At the DFT-HSE06 level, Co2TaSe3 in P21/m shows a theoretical direct gap Eg^dir of 0.12 eV.
At the DFT-r2SCAN level, Y₂Pt₆B in R3̄m shows an imaginary part of the interband dielectric function at 0.5 eV of 68, an imaginary part of the interband dielectric function at 0.75 eV of 31, an imaginary part of the interband dielectric function at 1 eV of 19, an imaginary part of the interband dielectric function at 1.25 eV of 19, an imaginary part of the interband dielectric function at 1.5 eV of 23 and an imaginary part of the interband dielectric function at 2 eV of 31.